Calculated properties

Sr₆Co(CN₂)₂N₃ in P2₁2₁2 / DFT (r2SCAN) / total magnetic moment 0.00 μB/formula unit
NpN₂ in Fm3̄m / DFT (r2SCAN) / net magnetisation per formula unit 1.00 μ_B
CsMgCl3 in P63/mmc / r2SCAN+rVV10 / net moment per formula unit 0.00 μB
cubic perovskite SrCuO₃ / DFT (r2SCAN) (remark: the magnetic order is undecided) / net magnetisation per formula unit 0.36 μ_B
ScCoGe in P6̄2m / DFT (r2SCAN) (remark: the magnetic order is undecided) / net magnetisation per formula unit 0.37 μ_B
LiNi₂O₄ in Imma / hybrid DFT (HSE06) / total magnetic moment per formula unit 1.00 μB
Li₄MnF₈ in P2 / DFT (r2SCAN) / net moment 3.00 μB/formula unit
CoAuZn₂ in P4/mmm / DFT (r2SCAN) / magnetic moment 0.00 μB per formula unit
erbium aluminate in P6₃/mmc / DFT (r2SCAN) (remark: 4f moments left out) / magnetic moment 0.00 μB/formula unit
Ac2NiMnO6 in R-3 / r2SCAN+U / net moment 5.0 μB/formula unit
Ba₈Hf₃Sb₄O₂₄ in Cmmm / DFT (r2SCAN) / M_tot 0.00 μB per formula unit
CrSi2 in P4/mmm / hybrid DFT (HSE06) (remark: not the ground state) / total magnetic moment per formula unit 1.91 μB